Task: estimate the r²SCAN0 result for La4Ti3O12 [R-3].
Answer: formation energy -3.73 eV per atom

Task: estimate the PET-OMAD-S (machine-learned potential) result for Ca2HfS4 [Pbam].
Answer: formation energy -1.95 eV per atom

Q: What does r2SCAN give for intermetallic Sr2AgIn3 [Cm, no. 8]?
A: The formation energy is -0.53 eV per atom.

Task: estimate the optB88-vdW result for AuGeSeS2 [C2/m, no. 12].
Answer: formation energy -0.20 eV per atom

Q: What does PBEsol give for ScPd5Al4 [P4/mmm]?
A: The formation energy is -0.90 eV per atom.

Q: What does r2SCAN give for hafnium niobium antimonide (HfNb4Sb4) [I4/m, no. 87]?
A: The formation energy is -0.37 eV per atom.

Q: What does PET-OMat-S (machine-learned potential) give for Zr2GeN [P63/mmc, no. 194]?
A: The formation energy is -1.23 eV per atom.

Task: estimate the r²SCAN+rVV10 result for rubidium plutonium zirconium telluride (Rb2Pu2ZrTe6) [C2/m, no. 12].
Answer: formation energy -1.31 eV per atom